Sc6C2AsS3 (space group C2/m) / DFT (r2SCAN) / principal component of the electric field gradient at the carbon site: -0.41 ×10²¹ V/m² / C-site field-gradient asymmetry parameter: 0.26 / principal component of the electric field gradient at the arsenic site: 0.68 ×10²¹ V/m² / As-site field-gradient asymmetry parameter: 0.17 / unsigned quadrupole coupling constant (QCC) of As: 5.11 MHz / highest pure quadrupole resonance frequency of arsenic: 2.57 MHz
ullmannite-type BiIrSe, vacant Bi site / r²SCAN with HSE06 band edges / number of unpaired electrons per defect of charge +1: 0.00 / number of unpaired electrons per defect of charge 0: 1 / number of unpaired electrons per defect of charge -1: 2
Pt/6H-SiC (000-1) / r²SCAN with HSE06 band edges (remark: this method failed its lab check) / Schottky barrier height for electrons: 0.93 eV / Schottky barrier height for holes: 1.98 eV; vs measured: Pt on SiC (6H): Schottky barrier for electrons 1.31 eV (I-V)
BaNiPdO4(101) (space group Imma, No. 74), terminated by half a layer of Ni, with Ba beneath / r²SCAN+U / surface relaxation Δz of the outer Ni atoms (relative to the slab center, outward positive): -0.71 angstrom
Li3MnCr2O6 (space group P-1, No. 2) / DFT (r2SCAN) / bulk modulus B0: 127 GPa
ScNiP (space group P21/m) / DFT (r2SCAN) / L*: 75 / CIELAB a*: 1 / colour coordinate b*: 1 / CIELAB chroma C*: 2
In3VO7 (space group Cmcm, No. 63) / DFT (r2SCAN) / bulk modulus B0: 169 GPa
CuNbF6 (space group P-31c, No. 163) / DFT (r2SCAN) / unsigned quadrupole coupling constant (QCC) of Nb: 2.45 MHz / highest pure quadrupole resonance frequency of niobium: 0.408 MHz / principal component of the electric field gradient at the fluorine site: 5.83 ×10²¹ V/m² / F-site field-gradient asymmetry parameter: 0.24
PbSn (space group P-6m2, No. 187) / r²SCAN+D3(BJ) / mean density of states in a window of roughly ±0.2 eV centred on EF: 0.141 states/eV per atom
rock-salt NiO (100)/tetragonal RbN3 (112) stack / r²SCAN+rVV10 with HSE06 band edges / valence band lineup (film measured from the substrate): 0.950 eV / conduction band lineup (film measured from the substrate): 0.0186 eV
6H-perovskite Ba3MgRu2O9(10-10), terminated by half a layer of Ba2Mg2, with O beneath / DFT (r2SCAN) / ESS − EV (filled surface states): 0.35 eV / azimuthally averaged tensile surface stress: 0.0 N/m
ZrPt2Cu (space group Pmmn) / DFT (r2SCAN) / distance between the nearest zirconium and platinum atoms: 2.74 angstrom / distance between the nearest platinum and copper atoms: 2.76 angstrom
CdSnAs2 (space group Ama2, No. 40) / r²SCAN+D3(BJ) / formation energy from the elements: -0.15 eV per atom; vs measured: CdSnAs2 (I-42d): formation enthalpy -60.7 kJ/mol, or -0.157 eV/atom
ordered WSe0.5S1.5 (space group Pm, No. 6), 600 K / r²SCAN+rVV10 / third- to second-order force ratio F3/F2 in percent at classical thermal displacements: 17 / 4ph percentage of the scattering rate of heat-carrying modes: 5 / percentage contribution of tunneling to thermal conductivity: 0.00
Ba3SiO (space group Pnma), (001) surface, 3.7 Å film / DFT (r2SCAN) / surface EA: 1.90 eV
AgSnBr3 (space group P21/m, No. 11) / hybrid DFT (HSE06) / calculated smallest direct gap: 3.42 eV / calculated SOC-corrected band gap: 3.02 eV / calculated smallest direct gap including spin–orbit coupling (SOC): 3.31 eV